First-principles data

crystal  space group  method  result
orthorhombic Nb₇B₄C₄  Immm, #71  r2SCAN meta-GGA  elongation of the equilibrium crystal habit 1.02; flatness of the crystal's equilibrium form 1.405; percentage of total facet area from the dominant form in the equilibrium morphology 62 %; area-weighted mean surface energy from the Wulff construction 1.96 J m⁻²; energy of formation of a 5 nm nanocrystal -0.561 eV atom⁻¹; sphericity Ψ of the equilibrium particle shape 0.83
monoclinic CaGd₂Te₄  P2/m, #10  r2SCAN+rVV10  elongation of the equilibrium crystal habit 1.206; flatness of the crystal's equilibrium form 1.09; percentage of total facet area from the dominant form in the equilibrium morphology 52 %; area-weighted mean surface energy from the Wulff construction 0.53 J m⁻²; energy of formation of a 5 nm nanocrystal -1.553 eV atom⁻¹; sphericity Ψ of the equilibrium particle shape 0.89
tetragonal Ni₂B (dinickel boride)  I4/mcm, #140  r2SCAN+rVV10  elongation of the equilibrium crystal habit 1; flatness of the crystal's equilibrium form 1.02; area-weighted mean surface energy from the Wulff construction 2.84 J m⁻²; energy of formation of a 5 nm nanocrystal -0.113 eV atom⁻¹; sphericity Ψ of the equilibrium particle shape 0.97; A({001})/A_total from the Wulff construction 3.5 %
V7Ga  I4/mmm  r2SCAN meta-GGA  elongation of the equilibrium crystal habit 1; flatness of the crystal's equilibrium form 1.08; area-weighted mean surface energy from the Wulff construction 2.32 J m⁻²; energy of formation of a 5 nm nanocrystal 0.142 eV atom⁻¹; sphericity Ψ of the equilibrium particle shape 0.96; A({001})/A_total from the Wulff construction 17.1 %
Y2Ti3O9  Pnma  r2SCAN meta-GGA  elongation of the equilibrium crystal habit 1.014; flatness of the crystal's equilibrium form 1.14; percentage of total facet area from the dominant form in the equilibrium morphology 45 %; area-weighted mean surface energy from the Wulff construction 1.22 J m⁻²; energy of formation of a 5 nm nanocrystal -3.419 eV atom⁻¹; sphericity Ψ of the equilibrium particle shape 0.94